Simulation summary

Q: What does PBEsol+DMFT give for Ta₄CoFe₃ in P4/mmm?
A: The electronic specific heat coefficient is 75.408 mJ/(mol K²).

Task: estimate the r2SCAN result for MgO in P63mc.
Answer: heat capacity Cv at 50 K 2.2 J/(mol K), heat capacity Cv at 100 K 9.8 J/(mol K), heat capacity Cv at 200 K 26.2 J/(mol K), heat capacity Cv at 298 K 36.0 J/(mol K), heat capacity Cv at 600 K 45.6 J/(mol K) and heat capacity Cv at 1000 K 48.2 J/(mol K)
Experiment gives MgO (cubic, Fm-3m) a heat capacity of 35.4 J/(mol K).

Q: What does PBEsol+DMFT give for VPd3 in Pm-3m (+1.5% uniaxial strain along [001])?
A: The electronic specific heat coefficient is 73.80 mJ/(mol K²).

Q: What does r2SCAN give for Fe₂CoPd₃ in Cmmm?
A: The hull distance is 93 meV per atom, the cohesive energy of the solid is 4.48 eV per atom, the density of states at the Fermi level is 0.61 per eV per atom, the bare Sommerfeld coefficient is 8.70 mJ/(mol K²) and the ρ is 10.01 g/cc.

Task: estimate the r2SCAN result for Ba₃Zn₂In₃ in Cmcm.
Answer: hull distance 57 meV per atom, cohesive energy of the solid 2.47 eV per atom, density of states at the Fermi level 0.67 per eV per atom, bare Sommerfeld coefficient 12.56 mJ/(mol K²) and ρ 5.74 g/cc

Q: What does r2SCAN give for Bi₂CrO₆ in Aea2?
A: The heat capacity Cv at 50 K is 53.1 J/(mol K), the heat capacity Cv at 100 K is 96.3 J/(mol K), the heat capacity Cv at 200 K is 150.3 J/(mol K), the heat capacity Cv at 298 K is 177.3 J/(mol K), the heat capacity Cv at 600 K is 207.9 J/(mol K) and the heat capacity Cv at 1000 K is 217.8 J/(mol K).

Q: What does r2SCAN+U+rVV10 give for Cu₂CoBr₅ in Cm?
A: The hull distance is 105 meV per atom, the density of states at the Fermi level is 0.37 per eV per atom, the bare Sommerfeld coefficient is 6.96 mJ/(mol K²) and the ρ is 4.23 g/cc.

Q: What does r2SCAN give for Sc₃In₂Ga in P4/mmm?
A: The hull distance is 19 meV per atom, the cohesive energy of the solid is 3.87 eV per atom, the density of states at the Fermi level is 0.56 per eV per atom, the bare Sommerfeld coefficient is 7.92 mJ/(mol K²) and the ρ is 5.71 g/cc.